MgHgSn2P4 [I-4], CB electrons / r²SCAN with spin–orbit coupling / Seebeck coefficient at 300 K (doping 1e+18 per cm³): -204 μV/K / Seebeck coefficient at 300 K (doping 1e+19 per cm³): -69 μV/K / Seebeck coefficient at 300 K (doping 1e+20 per cm³): -49 μV/K
Pd2NiIn [Fm-3m], double counting: fixed, kelvin: 600 / PBEsol+DMFT at 600 K with a fixed double counting / magnetic ions' share of the states at the poorer edge of the gap by DMFT, taken as 0 if there is no gap or a wide band sets it: 0.00 %
Cu2BeSnSe4 [I-4], point defect Sn_Cu, site 2c at 0 0.5 0.25 / r²SCAN with HSE06 band edges (remark: further charges may be stable) / emission width at 300 K (electron capture at charge +2): 0.32 eV
Y6Sc2Al [P4_2/mnm] / r2SCAN / calculated band gap: 0.0 eV
Ge5Si3 [Pm], +3.6% biaxial strain in the (001) plane, other dimensions held / r²SCAN+rVV10 / energy relative to the unstrained cell: 34.26 meV/atom / mean in-plane stress, positive in tension: 6.526 GPa
Hf6NiGe2 [P-62m] / r2SCAN / plasma frequency: 3.52 eV / rms Fermi velocity: 3.52 ×10⁵ m/s / resistivity times mean free path: 14.4 ×10⁻¹⁶ Ω m² / lowest plasma frequency: 2.12 eV / highest plasma frequency: 5.32 eV / resistivity times mean free path along best axis: 6.45 ×10⁻¹⁶ Ω m²
RbK(O2)3 [C2/m] / r2SCAN / electron mass (along b): 4.6 m_e / electron mass (along c): 6.1 m_e
Cu2AuGa [Pmmn] / r2SCAN / elastic constant (C44): 35.3 GPa / elastic constant (C55): 52.3 GPa / elastic constant (C66): 36.5 GPa